DFT results

tetragonal ZrMo₂N (zirconium molybdenum nitride) (space group P4/nmm, #129) | PET-OMAD-S (machine-learned potential) | enthalpy of formation: -0.95 eV per atom
Na3Dy4Cu24PdO32 (space group Cm) | r2SCAN+U | enthalpy of formation: -1.31 eV per atom
ScTiCu4ZnGa (space group P4/mmm) | r2SCAN | enthalpy of formation: -0.30 eV per atom
tetragonal K₂TaSCl₅ (space group I4mm, #107) | r2SCAN | enthalpy of formation: -1.84 eV per atom
Ba3Ca2Bi3 (space group P63/mcm) | r2SCAN+rVV10 | enthalpy of formation: -1.06 eV per atom
orthorhombic Mg₂Rh₃Al intermetallic (space group Cmmm, #65) | r2SCAN | enthalpy of formation: -0.75 eV per atom
rhombohedral HgMnS₂ (mercury manganese sulfide) (space group R-3m, #166) | r2SCAN | enthalpy of formation: -0.58 eV per atom
ScGaCO (space group R-3m) | HSE06 | enthalpy of formation: -1.52 eV per atom